formula	space group	system	theory	result
Li5Zr2 intermetallic	R-3m, #166	-	r²SCAN	lowest optical phonon frequency at Γ (imaginary shown as negative) 87.81 1/cm
RhIrAgCu intermetallic	P3m1, #156	-	r²SCAN	lowest optical phonon frequency at Γ (imaginary shown as negative) 54.15 1/cm
Pd2CuIn intermetallic	P3m1, #156	-	PET-OMat-S (machine-learned potential)	lowest optical phonon frequency at Γ (imaginary shown as negative) 63.92 1/cm
MgGeN2	P3m1, #156	+1.6% biaxial strain in the (0001) plane	GGA-PBEsol	lowest optical phonon frequency at Γ (imaginary shown as negative) 159.9 1/cm
HfTiSiGe	Cmm2, #35	-	PET-OMAD-S (machine-learned potential)	lowest optical phonon frequency at Γ (imaginary shown as negative) -50.22 1/cm
IrO2	P42/mnm	-	MACE-MPA-0 (machine-learned potential)	lowest optical phonon frequency at Γ (imaginary shown as negative) 132.2 1/cm
Al3P2N	P3m1	-	PET-OMat-S (machine-learned potential)	lowest optical phonon frequency at Γ (imaginary shown as negative) 90.18 1/cm
rock-salt TaC	Fm-3m	+1.6% biaxial strain in the (001) plane	PET-OMAD-S (machine-learned potential)	lowest optical phonon frequency at Γ (imaginary shown as negative) 512.2 1/cm
cubic perovskite CaCsBr3	Pm-3m, #221	-	GGA-PBEsol	lowest optical phonon frequency at Γ (imaginary shown as negative) 28.32 1/cm
sodium germanide NaGe2	P-3m1, #164	on the lattice of SrGe2	PET-OMAD-S (machine-learned potential)	lowest optical phonon frequency at Γ (imaginary shown as negative) 109.1 1/cm
Al3SbAs2	I-4m2, #119	-	GGA-PBEsol	lowest optical phonon frequency at Γ (imaginary shown as negative) 67.30 1/cm
TaMo2	I4/mmm	-	EAM (force field)	lowest optical phonon frequency at Γ (imaginary shown as negative) 152.9 1/cm
cubic As2O3	-	-	r2SCAN+D3(BJ)	lowest optical phonon frequency at Γ (imaginary shown as negative) 83.03 1/cm
tungsten selenide WSe3	P4/nmm, #129	-	PET-MAD-S 1.6 (machine-learned potential)	lowest optical phonon frequency at Γ (imaginary shown as negative) -41.27 1/cm
Bi2LuO4Cl	P4/mmm, #123	-	GGA-PBEsol	lowest optical phonon frequency at Γ (imaginary shown as negative) 57.38 1/cm; κl,avg (300 K) 5.976 W/mK; lattice thermal conductivity perpendicular to the c axis at 300 K 8.400 W/mK; lattice thermal conductivity parallel to c (300 K) 1.130 W/mK; average lattice thermal conductivity of the isotopically pure crystal at 300 K 6.001 W/mK
B2 RuGa	Pm-3m	+1% biaxial strain in the (110) plane	PET-MAD-S 1.6 (machine-learned potential)	lowest optical phonon frequency at Γ (imaginary shown as negative) 193.8 1/cm